LDA, of the electrons alone gives RbBiTi2O6 (Pm) a real part of the refractive index of 2.533 and a birefringence δ of 0.175.
r2SCAN, of the electrons alone, at long wavelengths predicts that tetragonal NbCs<sub>3</sub>O<sub>4</sub> (I-42m) has a real part of the refractive index of 1.678 and a birefringence δ of 0.003.
r2SCAN, of the electrons alone, at long wavelengths predicts that monoclinic Ba<sub>2</sub>CaB<sub>2</sub>O<sub>6</sub> (C2/m) has a real part of the refractive index of 1.794 and a birefringence δ of 0.107.
r2SCAN, of the electrons alone predicts that TaO2(OCN) (Pc) has a real part of the refractive index of 1.957 and a birefringence δ of 0.312.
r2SCAN, of the electrons alone, at long wavelengths predicts that triclinic CuSb<sub>5</sub>S<sub>8</sub> (P-1) has a real part of the refractive index of 3.407 and a birefringence δ of 0.584.
r2SCAN, of the electrons alone, at long wavelengths gives orthorhombic hafnium carbodiimide (Hf(CN<sub>2</sub>)<sub>2</sub>) (Pbcn) a real part of the refractive index of 2.026 and a birefringence δ of 0.589.
r2SCAN, of the electrons alone, at long wavelengths gives monoclinic TaScS<sub>4</sub> (P2) a real part of the refractive index of 2.819 and a birefringence δ of 0.871.
r2SCAN, of the electrons alone, at long wavelengths predicts that orthorhombic VBe<sub>2</sub>O<sub>3</sub>F<sub>3</sub> (I2<sub>1</sub>2<sub>1</sub>2<sub>1</sub>) has a real part of the refractive index of 1.540 and a birefringence δ of 0.079.